First-principles data

At the r2SCAN with HSE06 band edges level, an Al_Ca center in Ca₄Al₂Si₂O₁₁ in C2 (on the 4c site with fractional coordinates (0.24, 0.51, 0.22)) shows a ZPL energy for hole capture by the 0 charge state of 5.15 eV, a reorganisation energy λ for hole capture by a centre of charge 0 of 1.95 eV, a ⟨ħω⟩ (h⁺ capture, initial q = 0) of 54 meV, a classical NMP hole-capture barrier (initial charge state 0) of 1.31 eV, an emission peak energy for radiative hole capture in charge state 0 of 3.20 eV and a photoluminescence linewidth at room temperature for recombination of a valence-band hole with the defect in charge state 0 of 0.87 eV.
According to r²SCAN, CaY2Zn2 in Cmcm has an atomic volume of 25.4 Å³ per atom.
At the GGA-PBEsol level, LaMg₂TaN₄ in P3₁21 shows an atomic volume of 14.5 Å³ per atom.
According to r2SCAN+U+rVV10, NiMnCl4 in P2/m has a magnitude of e²qQ/h at the Mn site of 7.46 MHz and a maximum manganese nuclear quadrupole resonance (NQR) frequency of 1.98 MHz.
According to r²SCAN, the (210) GaAl₃As₄ surface in P4̄3m (outermost layer half a plane of Al, subsurface half a plane of As, Al (out of GaAl) and 2 As, from the bulk band edges) has a surface ionization potential (IP) of 5.42 eV.
According to r2SCAN+rVV10, aluminium selenide (Al₂Se₃) in Cc (calculated at 300 K) has a lattice thermal conductivity along the a axis of 7.4 W/(m K), a LTC along the b-axis of 6.1 W/(m K) and a κ_lat (c axis) of 7.8 W/(m K).
According to PBEsol+DMFT, NbAu₅ in Cmmm has a largest screened d-shell local moment in the paramagnetic phase of 0.637 Bohr magnetons, a maximum short-time (τ = 0) d-shell moment of 1.899 Bohr magnetons and a QP mass enhancement of 1.341.
At the r2SCAN+rVV10 level, RbKCa2Sb2 in P4mm shows a root-mean-square displacement of Rb along one axis at 298 K of 0.181 Å, a root-mean-square displacement of K along one axis at 298 K of 0.212 Å, a root-mean-square displacement of Ca along one axis at 298 K of 0.126 Å and a root-mean-square displacement of Sb along one axis at 298 K of 0.126 Å.
According to r²SCAN, Ba₂ZnGe₃ in P6₃/mmc has a NN Zn–Ge separation of 2.52 Å, a NN Ge–Ge separation of 2.67 Å and a NN Ba–Ge separation of 3.31 Å.
According to r²SCAN, Ni₂Pt₃Zn in P4/mmm has an average Bader charge of Ni of 0.45 e, an average Bader charge of Pt of -0.51 e and an average Bader charge of Zn of 0.64 e.
At the r2SCAN+rVV10 level, amorphous 67.1SiO₂-24.2La₂O₃-8.7MgO (mol%) (remark: a learned potential made the glass) shows a ρ of 4.308 g/cm^3, a modulus of elasticity in tension of 77.778 GPa, an average cation coordination number of 5.384, a bond length averaged over all bonds of 2.129 Å and a formation energy relative to the pure elements of -3.331 eV per atom.
According to r2SCAN+rVV10, hafnium(IV) selenide (HfSe₂) in R3̄m has a root-mean-square displacement of Hf along one axis at 298 K of 0.103 Å and a root-mean-square displacement of Se along one axis at 298 K of 0.098 Å.
According to r²SCAN, Sr₂Pd₄SnAs₃ in P4̄m2 has an average QTAIM atomic volume of Sr of 18.5 Å^3, an average QTAIM atomic volume of Pd of 20.8 Å^3, an average QTAIM atomic volume of Sn of 21.8 Å^3 and an average QTAIM atomic volume of As of 21.7 Å^3.
At the WC level, BaSrAuAg in F4̄3m shows a formation energy per atom of -0.40 eV per atom.
At the r2SCAN+U level, BeMoF5 in C2/c shows a V_zz(Be) of -0.079 ×10²¹ V/m², an electric field gradient asymmetry η at the beryllium nucleus of 0.69, a magnitude of e²qQ/h at the Be site of 0.101 MHz, a maximum beryllium nuclear quadrupole resonance (NQR) frequency of 0.054 MHz, a V_zz(Mo) of 1.22 ×10²¹ V/m² and an electric field gradient asymmetry η at the molybdenum nucleus of 0.14.
According to r²SCAN, ruthenium oxide (RuO₂) in P4₂/mnm (spin polarization neglected) has a formation energy per atom of -1.18 eV per atom. When RuO2 (P42/mnm) is measured, the formation enthalpy is -72.8 kcal/mol (298 K).